Simulation summary

- NiOsAl2 (P4/mmm): PET-OMAD-S (machine-learned potential) (remark: doubtful: the cell and its end members may not have kept one structure) mixing energy relative to OsAl and NiAl in the Pm$\bar{3}$m structure -54.81 meV atom⁻¹